Calculated properties

## Cu3PS4 [Pmn21]
r²SCAN results
Δa/a_0 in percent at a ΔV/V_0 of 1%: 0.39
relative change in lattice constant b (%) for a volume expansion of 1%: 0.34
linear strain along c (%) per 1% increase in volume: 0.27

## PX-phase lead titanate
r²SCAN results
Δa/a_0 in percent at a ΔV/V_0 of 1%: 0.48
linear strain along c (%) per 1% increase in volume: 0.03

## BaIr₂O₆ [P3̄1m, trigonal]
r²SCAN results
Δa/a_0 in percent at a ΔV/V_0 of 1%: 0.12
linear strain along c (%) per 1% increase in volume: 0.75

## CdZn₃Se₄ [Amm2, orthorhombic]
r²SCAN+rVV10 results
Δa/a_0 in percent at a ΔV/V_0 of 1%: 0.35
relative change in lattice constant b (%) for a volume expansion of 1%: 0.33
linear strain along c (%) per 1% increase in volume: 0.31

## Fe₂AlO₄ [I4̄m2, tetragonal]
r²SCAN+U results
remark: In frozen waves, with the same functional and other k-points, the mode nearest to the one at 555i cm⁻¹ lies at 453i, so that frequency is doubtful; In frozen waves, with the same functional and other k-points, the mode nearest to the one at 71 cm⁻¹ lies at 145, so that frequency is doubtful; In frozen waves, with the same functional and other k-points, the mode nearest to the one at 170 cm⁻¹ lies at 151, so that frequency is doubtful; In frozen waves, with the same functional and other k-points, the mode nearest to the one at 544 cm⁻¹ lies at 515, so that frequency is doubtful
Δa/a_0 in percent at a ΔV/V_0 of 1%: 0.36
linear strain along c (%) per 1% increase in volume: 0.28

## Ca₂As [I4/mmm, tetragonal]
r²SCAN+rVV10 results
Δa/a_0 in percent at a ΔV/V_0 of 1%: 0.40
linear strain along c (%) per 1% increase in volume: 0.20

## CaMnSb2 [P4/nmm]
r²SCAN+rVV10 results
remark: In frozen waves, with the same functional and other k-points, the mode nearest to the one at 125i cm⁻¹ lies at 73i, so that frequency is doubtful
Δa/a_0 in percent at a ΔV/V_0 of 1%: 0.24
linear strain along c (%) per 1% increase in volume: 0.53

## CuZn₂AlS₄ [I4̄2m, tetragonal]
r²SCAN results
Δa/a_0 in percent at a ΔV/V_0 of 1%: 0.35
linear strain along c (%) per 1% increase in volume: 0.30

## Mo₂N (dimolybdenum nitride) [I4₁/amd, tetragonal]
r²SCAN results
Δa/a_0 in percent at a ΔV/V_0 of 1%: 0.29
linear strain along c (%) per 1% increase in volume: 0.43

## Ba₂Mn₃Sb₂O₂ [I4/mmm, tetragonal]
r²SCAN results
Δa/a_0 in percent at a ΔV/V_0 of 1%: 0.23
linear strain along c (%) per 1% increase in volume: 0.54

## BaSr5Te6 [C2/m]
r²SCAN+rVV10 results
Δa/a_0 in percent at a ΔV/V_0 of 1%: 0.33
relative change in lattice constant b (%) for a volume expansion of 1%: 0.34
linear strain along c (%) per 1% increase in volume: 0.33

## CuGa₃As₂Te₂ [P4̄m2, tetragonal]
r²SCAN+rVV10 results
Δa/a_0 in percent at a ΔV/V_0 of 1%: 0.34
linear strain along c (%) per 1% increase in volume: 0.32

## NdRh₄B₄ [P4₂/nmc, tetragonal]
r²SCAN results
Δa/a_0 in percent at a ΔV/V_0 of 1%: 0.32
linear strain along c (%) per 1% increase in volume: 0.36

## YPd2Si2 [I4/mmm]
r²SCAN results
Δa/a_0 in percent at a ΔV/V_0 of 1%: 0.43
linear strain along c (%) per 1% increase in volume: 0.14

## Zn₂TiO₄ (zinc orthotitanate) [P4₃22, tetragonal]
r²SCAN results
Δa/a_0 in percent at a ΔV/V_0 of 1%: 0.32
linear strain along c (%) per 1% increase in volume: 0.36

## Sr₆Co(CN₂)₂N₃ [P2₁2₁2, orthorhombic]
r²SCAN results
Δa/a_0 in percent at a ΔV/V_0 of 1%: 0.26
relative change in lattice constant b (%) for a volume expansion of 1%: 0.38
linear strain along c (%) per 1% increase in volume: 0.37